DFT results

In2ZnTeS3 in P1; r2SCAN+rVV10 and r2SCAN (remark: signs depend on the cell's orientation); piezoelectric strain coefficient (d31): -3.0 pC/N; piezoelectric strain coefficient (d32): 1.8 pC/N; piezoelectric strain coefficient (d33): 0.7 pC/N; piezoelectric strain coefficient (d34): -1.9 pC/N; piezoelectric strain coefficient (d35): -3.3 pC/N; piezoelectric strain coefficient (d36): 8.8 pC/N
ZnSc3O in Cmcm; r2SCAN; plasma frequency: 2.41 eV; rms Fermi velocity: 2.96 ×10⁵ m/s; resistivity times mean free path: 27.7 ×10⁻¹⁶ Ω m²; lowest plasma frequency: 0.98 eV; highest plasma frequency: 3.60 eV; resistivity times mean free path along best axis: 13.9 ×10⁻¹⁶ Ω m²